Computed values

Task: estimate the ab initio molecular dynamics (r2SCAN, at a learned potential's melting point) result for Hf2Zn in I4/mmm.
Answer: volume of the crystal at the calculated melting point, by ab initio dynamics 20.36 Å³ per atom